Calculated properties

PBEsol predicts that Cu3Pt (Pm-3m) has a volume of the conventional unit cell (4 atoms) of 49.08 Å³. r2SCAN+rVV10 gives U2SbTe (R-3m) a volume of the conventional unit cell (hexagonal axes) of 368.2 Å³ and a number of atoms in the cell of 12. PBEsol predicts that PtRuZrSi2 (I-4m2) has a volume of the conventional unit cell of 153.4 Å³, a number of atoms in the cell of 10 and a volume per atom of 15.34 Å³. LDA gives HgRb2GeSe4 (I-4) a volume of the conventional unit cell of 479.4 Å³ and a number of formula units Z of 2.